Calculated properties

With r2SCAN + SOC, we obtain for MgSnP2 (space group I-42d) an intrinsic electrical conductivity in the a direction divided by the relaxation time at 900 K of 0.00011 ×10¹⁸ per Ω m s and an intrinsic electrical conductivity in the c direction divided by the relaxation time at 900 K of 0.00011 ×10¹⁸ per Ω m s.